First-principles data

| compound | symmetry | case | method | remark | electronic specific heat coefficient [mJ/(mol K²)] |
|---|---|---|---|---|---|
| Co3 Ge1 Y2 | R3̄m, #166 | - | PBEsol+DMFT | - | 21.012 |
| Ti2NbZn3 | P4/mmm | (110) surface, 4.0 Å film | PBEsol+DMFT | doubtful: the k-mesh, or the interpolation on it, may be too coarse | 57.288 |
| Fe1 Ta2 Zn3 | R3̄m, #166 | - | PBEsol+DMFT | not the ground state | 26.400 |
| Ni2 Pt4 Ta1 V1 | C222, #21 | - | PBEsol+DMFT | - | 17.488 |
| Fe6 Ga2 N1 | P4/mmm, #123 | +0.8% biaxial strain in the (001) plane | PBEsol+DMFT | - | 174.24 |
| Co7 Mo2 Nb4 | R3m, #160 | +1.2% biaxial strain in the (0001) plane | PBEsol+DMFT | - | 44.11 |
| NiAs-type TiAs | - | +4.5% shear strain between [11-20] and [1-100] | PBEsol+DMFT | - | 5.230 |
| Fe1 Sc5 | C2/m, #12 | - | PBEsol+DMFT | - | 16.350 |
| Cu1 Mo1 Pt1 Ta1 | Pmmm, #47 | on the lattice of TaMoIrPt | PBEsol+DMFT | - | 9.256 |
| Co1 H3 Lu1 | Cmcm, #63 | - | PBEsol+DMFT | - | 4.820 |
| Ge2 Ti1 W1 | P6̄m2, #187 | - | PBEsol+DMFT | - | 5.144 |
| L10 CoPt | P4/mmm, #123 | +4.5% biaxial strain in the (001) plane, other dimensions held | PBEsol+DMFT | - | 81.46 |
| Ag1 Co8 | I4/mmm, #139 | - | PBEsol+DMFT | - | 156.87 |
| S2 Se2 V5 | C2/m, #12 | - | PBEsol+DMFT | - | 21.753 |
| Cr2B3 | Cmcm | - | PBEsol+DMFT | - | 10.995 |
| Co1 Ga3 La3 Sn2 | P6̄2m, #189 | - | PBEsol+DMFT | - | 12.690 |